Y6GaSn2 [P-62m] / r2SCAN / energy above hull: 0.0 meV/atom / cohesive energy: 4.49 eV/atom / states at Fermi level: 0.41 per eV per atom / unenhanced Sommerfeld coefficient: 8.82 mJ/(mol K²) / density: 5.47 g/cm³ / formation energy with spin-orbit coupling: -0.708 eV/atom